[r2SCAN+rVV10] RhSnS3 in P21/m: ρλ product along the least favorable axis = 65.5 ×10⁻¹⁶ Ω m²
[DFT-r2SCAN] MgIn2GeN4 in I-42m, No. 121 (remark: signs depend on the cell's orientation): piezoelectric constant e14 = -0.57 C m⁻², piezoelectric constant e36 = -0.71 C m⁻²
[r2SCAN+SOC] Ni2AgSn in Ama2, No. 40, 4 GPa: computed energy band gap = 0.00 eV
[DFT-PBEsol] HgZnSn2Sb4 in I-4, No. 82, +1.5% shear, axes [110] and [001]: computed energy band gap = 0.00 eV
[r2SCAN+rVV10] CrV2S6 in P2/c: electron mass in a direction 23° away from the perpendicular to the b–c plane = 0.97 mₑ, effective mass of electrons along the crystallographic b axis = 1.9 mₑ, electron mass 2° off the [10−1] direction = 3.4 mₑ
[r2SCAN shifted to the HSE06 gap] Na5InO4 in Pmmn, No. 59: refractive index extrapolated to infinite wavelength = 1.68, high-frequency dielectric constant ε_∞ = 2.82, index of refraction at 589 nm = 1.74, long-wavelength Δn = 0.033, birefringence value (Δn) at λ = 589 nm = 0.035, V-number = 14
[DFT-r2SCAN] TiPd6Sn in P4/mmm, No. 123: avg. Bader vol. (Ti) = 9.6 Å^3, avg. Bader vol. (Pd) = 16.3 Å^3, avg. Bader vol. (Sn) = 15.6 Å^3
[DD-RSH-CAM] La3AlO6 in Cmc2_1, No. 36, O vacancy, 8b site (0.16, 0.01, 0.27): (+2/+1) double donor level above the valence band = 4.45 eV, (+2/+1) double donor level below the conduction band = 2.71 eV, (+1/0) donor level above the valence band = 5.62 eV, (+1/0) donor level below the conduction band = 1.54 eV, (0/−1) acceptor level above the valence band = 6.45 eV, (0/−1) acceptor level below the conduction band = 0.70 eV
[DFT-HSE06] Zn3BeTe4 in I-42m, No. 121, substitutional N on the Te site: (0/−1) acceptor level above the valence band = 0.07 eV, (0/−1) acceptor level below the conduction band = 2.71 eV
[r2SCAN+U] AgCoPO4 in I-4: bulk elastic modulus = 79 GPa
[DFT-r2SCAN] Ni2InTe in Pbcm: occupation n_3d per Ni atom = 8.9, band center ε_3d − E_F of occupied Ni states = -1.89 eV, occupation n_5s per In atom = 1.3, band center ε_5s − E_F of occupied In states = -5.62 eV, occupation n_5p per In atom = 2.1, band center ε_5p − E_F of occupied In states = -3.33 eV
[r2SCAN+rVV10] CsK2CeBr8 in P2/m: cesium electric field gradient (V_zz) = -1.72 ×10²¹ V/m², EFG asymmetry parameter η at the Cs site = 0.86, absolute value of the nuclear quadrupole coupling constant of cesium = 0.143 MHz, position of the highest-frequency peak in the cesium NQR spectrum = 0.028 MHz, potassium electric field gradient (V_zz) = 1.01 ×10²¹ V/m², EFG asymmetry parameter η at the K site = 0.94
[r2SCAN+rVV10] AgCuIn2S4 in I-4, No. 82: mean atomic volume = 22.5 Å³ per atom
[r2SCAN and r2SCAN+rVV10] CsNaS in P4/nmm, No. 129: high-frequency dielectric constant ε_∞ = 3.60, lattice contribution to the permittivity ε_latt = 4.52, n = 1.90, double refraction = 0.005, sub-bandgap reflectance = 0.096, electronic polarizability volume = 9.81 Å³ per formula unit
[r2SCAN+U] NaCo(SO4)2 in C2/m, No. 12: m*_h (12° off [10−1]) = 2.3 mₑ, m*_h,b = 3.2 mₑ, m*_h (5° off [101]) = 15 mₑ
[DFT-r2SCAN] Zr2CoSn2 in C2/m, No. 12: DOS(E_F) (with SOC) = 0.39 per eV per atom